First-principles data

| compound | space group | experimental value | method | remark | result |
|---|---|---|---|---|---|
| monoclinic CrSO4F | #15 | - | r2SCAN+U | - | ρ_calc 3.46 g/cm3; formation energy with respect to competing phases -5 meV atom⁻¹ |
| glassy Ge–Si–Se–S (14 at.% Ge, 20 at.% Si, 50 at.% Se and 16 at.% S) | - | - | r2SCAN+rVV10 | a learned potential made the glass | density d 3.25 g/cm3 |
| monoclinic vanadium pentoxide | #12 | V2O5 (Pmmn): cohesive energy 5.6292 eV per atom (0 K); V2O5 (orthorhombic, Pmmn): density 3.35 g/cm³ (theoretical density) | r2SCAN+rVV10 | - | ρ_calc 3.46 g/cm3; cohesive energy (E_coh) 5.90 eV atom⁻¹ |
| orthorhombic In5S5Br | #31 | - | r2SCAN+rVV10 | - | ρ_calc 5.08 g/cm3; formation energy with respect to competing phases -1 meV atom⁻¹; cohesive energy (E_coh) 3.49 eV atom⁻¹ |
| glassy SiMgBaOx (Si:Mg:Ba = 56:32:12) | - | - | r2SCAN+rVV10 | a learned potential made the glass | volumetric mass density 3.083 g/cm3; E 74.9 GPa; average cation coordination number 4.69; mean bond length 2.005 Å; ΔEf -3.04 eV atom⁻¹ |
| trigonal NiCoAs2 | #164 | - | r2SCAN meta-GGA | - | ρ_calc 8.07 g/cm3; formation energy with respect to competing phases 42 meV atom⁻¹; cohesive energy (E_coh) 3.99 eV atom⁻¹; total density of states (TDOS) at EF 0.57 per eV per atom |
| monoclinic In2B3 | #14 | - | r2SCAN meta-GGA | - | ρ_calc 5.57 g/cm3; cohesive energy (E_coh) 4.61 eV atom⁻¹; total density of states (TDOS) at EF 0.20 per eV per atom |
| glassy TaTiNbSiOx (Ta:Ti:Nb:Si = 53:28:11:8) | - | - | r2SCAN+rVV10 | a learned potential made the glass | density d 6.03 g/cm3 |
| cubic Pt6Y2B | #225 | - | r2SCAN meta-GGA | - | ρ_calc 15.34 g/cm3; mean NN distance 2.332 Å; length of lattice vector a 8.380 Å; average first-shell bond length around the Pt site 2.151 Å |
| glassy Ga–Se–S (8 at.% Ga, 62 at.% Se and 30 at.% S) | - | - | r2SCAN+rVV10 | a learned potential made the glass | volumetric mass density 3.694 g/cm3; E 13.692 GPa; average coordination number Z 2.210; mean bond length 2.297 Å; ΔEf -0.030 eV atom⁻¹ |
| In2TeSe | P-6m2 | - | r2SCAN meta-GGA | - | ρ_calc 5.33 g/cm3; formation energy with respect to competing phases 20 meV atom⁻¹; cohesive energy (E_coh) 2.96 eV atom⁻¹ |
| glassy tantalum yttrium hafnium oxide (Y/(Ta+Y+Hf) = 0.13, Hf/(Ta+Y+Hf) = 0.11) | - | - | r2SCAN+rVV10 | a learned potential made the glass | volumetric mass density 7.561 g/cm3; E 91.634 GPa; average cation coordination number 5.896; mean bond length 2.036 Å; ΔEf -3.195 eV atom⁻¹ |
| Mg3NbRh4 | Pmmm | - | r2SCAN meta-GGA | - | ρ_calc 7.91 g/cm3; formation energy with respect to competing phases 34 meV atom⁻¹; cohesive energy (E_coh) 4.75 eV atom⁻¹; total density of states (TDOS) at EF 0.38 per eV per atom |
| orthorhombic Ge2Sb2Se7 | #63 | - | r2SCAN+rVV10 | - | ρ_calc 4.89 g/cm3; cohesive energy (E_coh) 3.23 eV atom⁻¹ |
| glassy Ge–As–Te–Se (33 at.% Ge, 27 at.% As, 22 at.% Te and 18 at.% Se) | - | - | r2SCAN+rVV10 | a learned potential made the glass | volumetric mass density 5.072 g/cm3; E 29.447 GPa; average coordination number Z 2.929; mean bond length 2.532 Å; ΔEf 0.010 eV atom⁻¹ |
| Ruddlesden-Popper Fe2Sr3O6 | #139 | - | r2SCAN+U | - | ρ_calc 5.14 g/cm3 |
| monoclinic CuTeSeI | #14 | - | r2SCAN+rVV10 | - | ρ_calc 5.58 g/cm3; formation energy with respect to competing phases 14 meV atom⁻¹; cohesive energy (E_coh) 2.85 eV atom⁻¹ |
| orthorhombic Ir5MnSc6 | #65 | - | r2SCAN meta-GGA | - | ρ_calc 10.5 g/cm3 |
| glassy TaSiOx (Ta:Si = 60:40) | - | - | r2SCAN+rVV10 | a learned potential made the glass | density d 5.46 g/cm3 |
| orthorhombic ThLa2Te3 | #71 | - | r2SCAN meta-GGA | - | ρ_calc 7.44 g/cm3; formation energy with respect to competing phases 37 meV atom⁻¹; cohesive energy (E_coh) 5.04 eV atom⁻¹; total density of states (TDOS) at EF 0.76 per eV per atom |
| glassy ZnSnWOx (Zn:Sn:W = 47:37:16) | - | - | r2SCAN+rVV10 | a learned potential made the glass | volumetric mass density 6.381 g/cm3; E 98.950 GPa; average cation coordination number 5.066; mean bond length 2.000 Å; ΔEf -1.810 eV atom⁻¹ |
| LiCuHgHfO4 | P2/c | - | r2SCAN meta-GGA | - | ρ_calc 8.03 g/cm3; formation energy with respect to competing phases 73 meV atom⁻¹; cohesive energy (E_coh) 4.97 eV atom⁻¹ |
| CoIrSi | Pnma | - | r2SCAN meta-GGA | - | ρ_calc 12.85 g/cm3; formation energy with respect to competing phases 60 meV atom⁻¹; cohesive energy (E_coh) 5.93 eV atom⁻¹; total density of states (TDOS) at EF 0.58 per eV per atom |
| Ba5CaIr4O18 | P1 | - | r2SCAN meta-GGA | - | ρ_calc 7.31 g/cm3; formation energy with respect to competing phases 40 meV atom⁻¹; cohesive energy (E_coh) 5.16 eV atom⁻¹ |